{"compound": "AuAg", "space_group": "Pmma", "method": "HSE06", "unit cell volume [Å³]": 70.36, "number of atoms in the cell": 4}
{"compound": "ReCoP2", "space_group": "P6_3/mmc, hexagonal", "method": "r²SCAN", "cell volume [Å³]": 102.9, "number of formula units Z": 2}
{"compound": "GdPdSn", "space_group": "P-62m, hexagonal", "method": "HISS", "cell volume [Å³]": 197.9, "number of atoms in the cell": 9, "volume per atom [Å³]": 21.99}
{"compound": "MgSiO3", "space_group": "Pm-3m, cubic", "method": "GGA-PBEsol", "unit-cell volume (5 atoms) [Å³]": 43.03, "volume per atom [Å³]": 8.606}
{"compound": "BaZnOSe", "space_group": "Cmcm", "method": "AM05", "volume of the unit cell [Å³]": 330.7, "number of atoms in the cell": 16}
{"compound": "YPd2Zn", "space_group": "R-3m, rhombohedral", "method": "GGA-PBEsol", "unit-cell volume (hexagonal axes, 12 atoms) [Å³]": 216.6, "volume per atom [Å³]": 18.05}
{"compound": "MgPt2Al", "space_group": "P4/mmm, tetragonal", "method": "r²SCAN", "volume of the unit cell (Z = 1) [Å³]": 59.88, "volume per atom [Å³]": 14.97}
{"compound": "Sr-åkermanite (Sr2MgSi2O7)", "space_group": "P-42_1m, tetragonal", "method": "AM05", "unit cell volume (24 atoms) [Å³]": 333.6}